Calculated properties

When tetragonal Pd9AlSn2 in P4/mmm is calculated with DFT (r2SCAN) (remark: metallic, and in good metals electrons carry most of the heat), the ratio of bulk to shear moduli (K/G) is 3.41, the longitudinal sound velocity is 4.67 km/s, the speed of sound (transverse waves) is 2.15 km/s, the average speed of sound is 2.42 km/s, the Debye temperature θ_D is 289 K and the theoretical minimum κ_L is 0.80 W/m·K.

When orthorhombic Nb2BC in Cmcm is calculated with DFT (r2SCAN), the shear modulus is 171 GPa, the Young modulus is 424 GPa, the Poisson's ratio σ is 0.24, the crystal density is 7.52 g/cc, the inverse volume compressibility is 272 GPa and the A^U is 0.24.

We ran DFT (r2SCAN) on orthorhombic KHoMo2O8 in Pbcn (remark: 4f levels left out) and found that its calculated smallest direct gap is 3.93 eV.

When monoclinic Ca3LaCr2Ti2O12 in Pm is calculated with DFT (r2SCAN), the formation energy is -3.19 eV atom⁻¹.

We ran WC on nitrogen-site arsenic in beta-SrCN2 (on 1 of 16 sublattice sites) (remark: doubtful: it includes the strain energy of another functional's geometry) and found that its substitution energy is 3.44 eV.

We ran DFT (r2SCAN) on orthorhombic Ag2O3 in Fdd2 and found that its K_0 is 95 GPa.

We ran hybrid DFT (HSE06) on Mn4CrF10 in R-3m and found that its max abs(m) in Mn atomic spheres is 4.36 μB and its max abs(m) in Cr atomic spheres is 3.25 μB.

When cubic Laves phase HfMo2 is calculated with DFT (r2SCAN), the K_0 is 205 GPa.